First-principles data

formula, symmetry, case, functional, result
La11Pt4In9 intermetallic, "Cmmm, orthorhombic", -, r²SCAN, nearest neighbours (La–Pt) 2.95 Å; nearest neighbours (In–In) 3.05 Å; nearest neighbours (Pt–In) 3.07 Å; nearest neighbours (La–In) 3.37 Å
m-HfO2, -, H–Ti defect pair (H(i)–Ti(Hf)), HSE, metastable transition level above valence band (0/-1) 4.69 eV; metastable transition level below conduction band (0/-1) 1.00 eV; metastable transition level above valence band (-1/-2) 4.09 eV; metastable transition level below conduction band (-1/-2) 1.60 eV
ZrH2Te, R3m, -, r²SCAN, electron effective mass 0.35 m_e
4H-BaRuO3, -, T = 300 K, r²SCAN, frequency below which heat is carried (50%) 65 cm-1; frequency below which heat is carried (90%) 219 cm-1